Computed values

Formula  Space group  Theory  Nearest neighbours (Sc–Zn) [Å]  Nearest neighbours (Y–Zn) [Å]  Nearest neighbours (Sc–Mg) [Å]
YScMgZn  P4mm  r²SCAN  2.87  3.11  3.14